First-principles data

[r²SCAN] LiNO3 [R-3c], (10-11) surface, a half layer of LiO2 termination above NO, from the bulk band edges: surface electron affinity = 4.06 eV